Calculated properties

r2SCAN predicts that Ru2Ba5O10 in P63/mmc has a unit-cell volume (Z = 2) of 552.2 Å³.

r2SCAN gives Ni6CoFe in Fm-3m a volume of the conventional unit cell (Z = 4) of 343.0 Å³.